Simulation summary

crystal & space group & case & theory & remark & result \\
\hline
titanium tantalum oxide TiTaO₄ & Cmmm & - & r2SCAN+U & - & magnetic moment 0.00 μ_B/atom \\
B₃AlP₃As & Amm2 & pressure: 1.5 GPa & SevenNet-l3i5 (machine-learned potential) & without LO-TO splitting & maximum zone-center phonon frequency (no LO-TO splitting) 762 cm^-1 \\
PbFCl-type SrClF & - & v_F defect & r2SCAN with HSE06 band edges & - & emission linewidth at 300 K for hole capture by the 0 charge state 0.65 eV \\
La2Sn3 & P4/mbm & - & DFT (r2SCAN) & - & σ_abs/V for a small spherical nanoparticle in water at λ = 400–700 nm 14 μm²/μm³; σ_abs/V for a small spherical nanoparticle in water at λ = 700–1350 nm 5.7 μm²/μm³ \\
MnCr₂Se₂S₂ & F-43m & T/K = 300 & DFT (r2SCAN) & - & κph 11 W/mK; isotope-pure lattice thermal conductivity (LTC) 11 W/mK; lattice thermal conductivity κL for 100 nm grains 4.6 W/mK; thermal diffusivity due to phonons 5.8 mm²/s; CV per unit volume 1.89 MJ/(m³ K); anharmonic phonon linewidth as a percentage of phonon frequency (weighted by heat capacity) 0.64 \\
Ag4InSnSb2 & Pmm2 & - & DFT (PBEsol) & - & calculated Eg 0.00 eV \\
ScSI & Pmmn & temperature: 600, carriers: electrons, doping: 19 & strained cells' stresses (r2SCAN+rVV10) & - & P-wave modulus M as provided to AMSET 51 GPa \\
strontium nickel iridium germanide SrNiIrGe₂ & I-4m2 & - & DFT (r2SCAN) & - & magnetic moment 0.00 μ_B/atom \\
NiW₃(PO₄)₆ & P1 & - & r2SCAN+U & - & B/G 1.43; longitudinal sound velocity vL 5.21 km/s; sound velocity vT (shear mode) 3.13 km/s; Debye velocity 3.46 km/s; θ_Debye 432 K; lower limit of lattice thermal conductivity 1.1 W/mK \\
Co₄Pt₅ intermetallic & I4/mmm & - & DFT (r2SCAN) & - & ρλ figure of merit along the worst transport axis 11.3 ×10⁻¹⁶ Ω m²; spin polarization of the current 58 % \\
sodium magnesium yttrium iodide NaMgYI₆ & P312 & using the NaMgBiI₆ cell parameters & DFT (PBEsol) & - & mean nearest-neighbour distance 2.967 Å; ⟨dNN⟩ (Y site, 6-fold coordination) 3.006 Å \\
Ti₆ZnGa₂ intermetallic & C2/m & - & DFT (r2SCAN) & - & heat of formation -0.29 eV/atom \\
Y₄Mg₃Cu intermetallic & P4/mmm & - & DFT (r2SCAN) & - & average QTAIM charge of Y 1.11 e; average QTAIM charge of Mg -0.84 e; average QTAIM charge of Cu -1.91 e \\
yttrium hafnium germanide YHfGe₄ & Amm2 & - & DFT (r2SCAN) & - & plasma frequency ωp 4.14 eV; rms Fermi velocity ⟨v_F²⟩^(1/2) 7.24 ×10⁵ m/s; product of resistivity and mean free path 22.5 ×10⁻¹⁶ Ω m²; lowest Drude plasma frequency 2.30 eV; maximum plasma energy ħω_p 4.93 eV; resistivity scaling figure of merit ρλ for the best axis 15.7 ×10⁻¹⁶ Ω m² \\
thallium yttrium bromide TlYBr₄ & C2/m & - & r2SCAN+rVV10 & - & electric field gradient Vzz at Tl -9.36 ×10²¹ V/m²; asymmetry parameter of the electric field gradient at Tl 0.84; electric field gradient Vzz at Y -6.42 ×10²¹ V/m²; asymmetry parameter of the electric field gradient at Y 0.62 \\
cobalt tin germanide CoSnGe & P4/nmm & - & DFT (r2SCAN) & - & heat of formation 0.20 eV/atom \\
zirconium rhodium germanide Zr₂RhGe₂ & P4/mbm & - & DFT (r2SCAN) & - & electric field gradient Vzz at Zr -4.53 ×10²¹ V/m²; asymmetry parameter of the electric field gradient at Zr 0.86; modulus of the zirconium nuclear quadrupole coupling e²Qq/h 19.3 MHz; Zr NQR frequency ν_NQR (highest line) 5.21 MHz; electric field gradient Vzz at Rh -8.15 ×10²¹ V/m²; asymmetry parameter of the electric field gradient at Rh 0.00 \\
Ga5P2As2Sb & I-4m2 & - & GFN1-xTB (tight binding) & - & lowest optical phonon frequency at Γ (imaginary shown as negative) 30.70 cm^-1 \\
BaZr3O4F6 & Fm-3m & - & DFT (r2SCAN) & - & heat of formation -4.00 eV/atom \\
vysotskite (PdS) & - & N_S defect & r2SCAN with HSE06 band edges & - & (0/-1) CTL above the VBM 0.79 eV; (0/-1) CTL below the CBM 0.06 eV \\
platinum boride Pt₄B₃ & C2/c & (110) slab, terminated by B over Pt and PtB & DFT (r2SCAN) & - & E_vac − EF 5.33 eV \\
InSe (0001) [P-6m2]/K₂PdCl₆ (111) & - & - & r2SCAN+rVV10 & - & work of separation W_sep 0.25 J m⁻²; minimum atom–atom distance between film and substrate 3.40 Å; interface dipole Δ -0.19 eV \\
Ba₃In₂As₂P₂ & Cm & (001) in-plane biaxial strain of -1.5% & hybrid DFT (HSE06) & - & calculated Eg 0.73 eV \\
magnesium zirconium tin oxide MgZr₂SnO₆ & R3 & - & r2SCAN+rVV10 & - & volumetric mass density 5.50 g cm⁻³; energy relative to competing phases 199 meV per atom; atomisation energy per atom 6.41 eV/atom \\
vanadium molybdenum manganese boride V₂MoMn₃B₄ & Amm2 & - & r2SCAN + SOC & - & m_orb(V) for M ∥ b -0.011 μB; orbital moment per V atom (M ∥ a) -0.012 μB \\
Rb₂PdSeS & C2/m & - & PBE0 & - & compression modulus 31 GPa \\
Ba₃RhSn₃ intermetallic & C2/m & - & DFT (r2SCAN) & - & plasma frequency ωp 2.18 eV; rms Fermi velocity ⟨v_F²⟩^(1/2) 3.82 ×10⁵ m/s; product of resistivity and mean free path 43.4 ×10⁻¹⁶ Ω m²; lowest Drude plasma frequency 1.17 eV; maximum plasma energy ħω_p 2.82 eV; resistivity scaling figure of merit ρλ for the best axis 25.2 ×10⁻¹⁶ Ω m² \\
copper tungsten oxide Cu₂WO₄ & P-1 & Cl_O defect, lattice site 2i, frac. coords [0.49, 0.45, 0.66] & r2SCAN with HSE06 band edges & - & emission linewidth at 300 K for hole capture by the 0 charge state 0.37 eV \\
HfZr5In3N3 & Cm & - & DFT (r2SCAN) & without LO-TO splitting & maximum zone-center phonon frequency (no LO-TO splitting) 507 cm^-1 \\
Rh₄In₃Sn intermetallic & I4/mmm & - & DFT (r2SCAN) & - & σ_abs/V for a small spherical nanoparticle in water at λ = 400–700 nm 19 μm²/μm³; σ_abs/V for a small spherical nanoparticle in water at λ = 700–1350 nm 7.6 μm²/μm³ \\
Ag₃H₂F & Immm & pressure: 1.5 GPa & hybrid DFT (HSE06) & - & lowest optical phonon frequency at Γ (imaginary shown as negative) -120.9 cm^-1 \\
Ti₆CSb & R-3 & - & DFT (r2SCAN) & - & DOS at the Fermi level (SOC included) 0.53 per eV per atom \\